Zr₂HfN₄ (space group Cmcm), interstitial oxygen (Oᵢ)
functional: r2SCAN
partial atomic volume of a single added O atom: 24.1 Å³
change in total magnetization of the cell upon insertion of one O atom: 0.00 μ_B